Simulation summary

With LDA, we obtain for Ti2TaBa3O9 in P-3m1 a DOS within ~0.4 eV of EF of 0.213 states/eV per atom. With r2SCAN+D3(BJ), we obtain for W2ZrHfC2N2 in C2/m a DOS within ~0.4 eV of EF of 0.400 states/eV per atom. Calculations on Cu2Ge in P4/nmm with PBEsol yield a DOS within ~0.4 eV of EF of 0.333 states/eV per atom. Calculations on MoW2NbTe8 in P3m1 with optB86b-vdW yield a DOS within ~0.4 eV of EF of 0.341 states/eV per atom. Calculations on a neutral Ca-on-Au antisite in Au2Mg2Ca in P4/mmm (30-atom cell) with r2SCAN+SOC yield a DOS within ~0.4 eV of EF of 0.448 states/eV per atom. Calculations on MgCdB4 in Pmmm with r2SCAN+D4 yield a DOS within ~0.4 eV of EF of 0.190 states/eV per atom. Calculations on Se substituting for Te in Ni5InTe in P4/mmm (1 in 4) with PBEsol yield a DOS within ~0.4 eV of EF of 0.612 states/eV per atom. Calculations on B6N5Sb in Cm with mTASK yield a DOS within ~0.4 eV of EF of 0.088 states/eV per atom. Calculations on a neutral Ni-on-Pt antisite in Ni2PdPtSi2 in P4mm (24-atom cell) with LDA yield a DOS within ~0.4 eV of EF of 0.216 states/eV per atom. With PBEsol, we obtain for CoNb15 in Cmmm a DOS within ~0.4 eV of EF of 1.187 states/eV per atom. Calculations on a neutral Ti vacancy in CuCo3TaTi in R3m (24-atom cell) with r2SCAN+rVV10 yield a DOS within ~0.4 eV of EF of 0.974 states/eV per atom, a spin polarization near the Fermi level of -11.01 %, a total magnetic moment per cell of 12.13 μ_B and a max. atomic spin moment ms of 1.558 μ_B. Calculations on ordered ZnP0.5Sb1.5 in Cmc2_1 with LDA yield a DOS within ~0.4 eV of EF of 0.251 states/eV per atom. With r2SCAN+rVV10, we obtain for a neutral V vacancy (site 1 of 2) in V4Mo5 in C2/m (36-atom cell) a DOS within ~0.4 eV of EF of 0.731 states/eV per atom. With r2SCAN+rVV10, we obtain for a neutral Si vacancy (site 1 of 8) in HfTiNi2Si8 in P1 (36-atom cell) (remark: doubtful: a label or description may not fit the structure that was computed) a DOS within ~0.4 eV of EF of 0.358 states/eV per atom. Calculations on a vanadium-on-Nb substitution (8-fold site) in InRu4Nb3 in R-3m (1 in 12) with MS1 yield a DOS within ~0.4 eV of EF of 0.896 states/eV per atom, a spin polarization near the Fermi level of 4.78 %, a total magnetic moment per cell of 2.375 μ_B and a max. atomic spin moment ms of 1.721 μ_B. With TASK, we obtain for TiPdTe4 in P-3m1 a DOS within ~0.4 eV of EF of 0.517 states/eV per atom.